DFT results

crystal	space group	method	remark	result	lab value
BaCuPd2F8	P-1	r2SCAN and HSE06	-	high-frequency dielectric constant ε_∞ 2.69; phonon contribution to the static permittivity 3.75; refr. index 1.64; birefringence 0.133; reflectance in the transparent region below the gap 0.059; electronic part of the polarisability (α_el) 15.3 Å³ per formula unit	-
orthorhombic LaYO3	Imma	HSE06	-	high-frequency dielectric constant ε_∞ 4.00; refr. index 2.00; birefringence 0.085; reflectance in the transparent region below the gap 0.111; electronic part of the polarisability (α_el) 9.23 Å³ per formula unit	-
monoclinic Mg2P2Se6	C2/m	r2SCAN and r2SCAN+rVV10	-	high-frequency dielectric constant ε_∞ 5.94; phonon contribution to the static permittivity 2.55; refr. index 2.44; birefringence 0.472; reflectance in the transparent region below the gap 0.175; electronic part of the polarisability (α_el) 35.8 Å³ per formula unit	-
cubic Ba2FeSbO6	Fm-3m	HSE06	-	high-frequency dielectric constant ε_∞ 4.65; refr. index 2.16; birefringence 0.000; reflectance in the transparent region below the gap 0.134; electronic part of the polarisability (α_el) 17.5 Å³ per formula unit	-
orthorhombic Ba2MoO5	Pna2_1	HSE06	-	high-frequency dielectric constant ε_∞ 4.05; refr. index 2.01; birefringence 0.070; reflectance in the transparent region below the gap 0.113; electronic part of the polarisability (α_el) 14.9 Å³ per formula unit	-
cubic Ba2PrRuO6	Fm-3m	r2SCAN and HSE06	has imaginary modes	high-frequency dielectric constant ε_∞ 5.01; refr. index 2.24; birefringence 0.000; reflectance in the transparent region below the gap 0.146; electronic part of the polarisability (α_el) 21.4 Å³ per formula unit; highest polar longitudinal optical phonon frequency 724 cm⁻¹	-
triclinic RbCrCl3	P-1	r2SCAN+U+rVV10 and HSE06	-	high-frequency dielectric constant ε_∞ 2.87; phonon contribution to the static permittivity 3.93; refr. index 1.69; birefringence 0.084; reflectance in the transparent region below the gap 0.066; electronic part of the polarisability (α_el) 11.9 Å³ per formula unit	-
monoclinic GeSiS3	P2_1/c	HSE06	-	high-frequency dielectric constant ε_∞ 5.62; refr. index 2.37; birefringence 0.321; reflectance in the transparent region below the gap 0.165; electronic part of the polarisability (α_el) 16.8 Å³ per formula unit	-
rhombohedral MgRh2SnO6	R3	r2SCAN	-	high-frequency dielectric constant ε_∞ 7.75; phonon contribution to the static permittivity 4.01; refr. index 2.78; birefringence 0.089; reflectance in the transparent region below the gap 0.222; electronic part of the polarisability (α_el) 18.0 Å³ per formula unit	-
triclinic RuC4O4F6	P-1	HSE06	-	high-frequency dielectric constant ε_∞ 2.39; refr. index 1.54; birefringence 0.110; reflectance in the transparent region below the gap 0.046; electronic part of the polarisability (α_el) 13.8 Å³ per formula unit	-
sellaite (MgF2)	-	HSE06	-	high-frequency dielectric constant ε_∞ 1.92; refr. index 1.38; birefringence 0.012; reflectance in the transparent region below the gap 0.026; electronic part of the polarisability (α_el) 1.82 Å³ per formula unit	electronic permittivity = 1.9 (rutile), refractive index = 1.39 (at 633 nm), size of the birefringence = 0.012 (single crystal, green light, optically positive)
monoclinic CaSnP4O12	C2/c	r2SCAN	has imaginary modes	high-frequency dielectric constant ε_∞ 2.67; refr. index 1.63; birefringence 0.038; reflectance in the transparent region below the gap 0.058; electronic part of the polarisability (α_el) 23.1 Å³ per formula unit; highest polar longitudinal optical phonon frequency 1336 cm⁻¹	-
BaSr(O2)2	C2/m	r2SCAN	-	high-frequency dielectric constant ε_∞ 3.27; phonon contribution to the static permittivity 13.4; refr. index 1.81; birefringence 0.093; reflectance in the transparent region below the gap 0.083; electronic part of the polarisability (α_el) 9.60 Å³ per formula unit	-
orthorhombic Cr2Mo3O12	-	r2SCAN+U and HSE06	-	high-frequency dielectric constant ε_∞ 3.59; phonon contribution to the static permittivity 3.19; refr. index 1.89; birefringence 0.042; reflectance in the transparent region below the gap 0.095; electronic part of the polarisability (α_el) 30.2 Å³ per formula unit	-
Y2Mo2O7	I41/a	PBEsol+U	-	high-frequency dielectric constant ε_∞ 6.01; phonon contribution to the static permittivity 23.4; refr. index 2.45; birefringence 0.009; reflectance in the transparent region below the gap 0.177; electronic part of the polarisability (α_el) 20.1 Å³ per formula unit	-
monoclinic DyWO4Cl	C2/m	HSE06	-	high-frequency dielectric constant ε_∞ 3.23; refr. index 1.80; birefringence 0.097; reflectance in the transparent region below the gap 0.081; electronic part of the polarisability (α_el) 12.3 Å³ per formula unit	-